Calculations on Ba3 Ca1 Mo2 O9 (#5) with r2SCAN+U yield a 11 component of the elastic stiffness tensor in Voigt notation of 217 GPa, a 12 component of the elastic stiffness tensor in Voigt notation of 68.2 GPa, a 13 component of the elastic stiffness tensor in Voigt notation of 70.6 GPa, a 22 component of the elastic stiffness tensor in Voigt notation of 215 GPa, a 23 component of the elastic stiffness tensor in Voigt notation of 75.7 GPa and a 33 component of the elastic stiffness tensor in Voigt notation of 201 GPa.